Calculated properties

1. Rb4IrSbCl12 (P4/mmm): r2SCAN+rVV10 Ir local moment 0.13 μB
2. As2 Fe4 Y1 (P4<sub>2</sub>/mnm): DFT-r2SCAN Y local moment -0.14 μB, Fe local moment 2.79 μB
3. Mn1 Sn2 Zr6 (P-62m): DFT-r2SCAN Mn local moment 2.91 μB
4. K3Na2PuO6 (C2/m): DFT-r2SCAN Pu local moment 1.21 μB
5. La2Rh3Au4 (Fmmm): DFT-r2SCAN La local moment -0.04 μB
6. Cl6 Np1 Rb2 (Fm-3m): r2SCAN+U Np local moment 2.86 μB
7. Mo2 Nb1 Ti6 (P-3m1): DFT-r2SCAN Nb local moment -0.33 μB, Mo local moment -0.14 μB